DFT results

We ran DFT-r2SCAN on Sr2Pd6SiSb (C2/m) and found that its hull distance is 79 meV per atom, its cohesive energy is 4.23 eV/atom, its density of states at the Fermi level is 0.41 per eV per atom, its γ_band is 9.8 mJ/(mol K²), its D_calc is 7.42 g cm⁻³ and its formation energy E_f calculated with spin–orbit coupling (SOC) is -0.688 eV/atom.
When ZnNi5B2 (No. 71) is calculated with DFT-r2SCAN, the hull distance is 52 meV per atom, the cohesive energy is 4.87 eV/atom, the density of states at the Fermi level is 0.35 per eV per atom, the γ_band is 6.48 mJ/(mol K²) and the D_calc is 7.94 g cm⁻³.
When CuNiCo2 (No. 11) (uniaxial [100] strain of -3%) is calculated with PBEsol+DMFT, the electronic specific heat coefficient is 72.40 mJ/(mol K²).
When Rb2HgPuO6 (C2/m) is calculated with DFT-r2SCAN, the hull distance is 60 meV per atom, the cohesive energy is 3.97 eV/atom, the density of states at the Fermi level is 0.60 per eV per atom, the γ_band is 14.2 mJ/(mol K²), the D_calc is 6.84 g cm⁻³ and the formation energy E_f calculated with spin–orbit coupling (SOC) is -1.818 eV/atom.